Computed values

At the PET-OMat-S (machine-learned potential) level, ScHfAu₄ [C2/m, no. 12] shows a ΔH_f of -0.7 eV/atom.
According to MACE-MPA-0 (machine-learned potential), Ca₃MnC₄ [C2/m, no. 12] has a ΔH_f of -0.1 eV/atom.
According to r²SCAN, Ba₄PbTi₃O₁₂ [Im3̄m, no. 229] has a ΔH_f of -3.0 eV/atom.
At the r²SCAN level, Fe₅Si₃ [Im3̄m, no. 229] shows a ΔH_f of -0.2 eV/atom. As measured, Fe5Si3 (P63/mcm) has a formation enthalpy of -245 kJ/mol (298 K).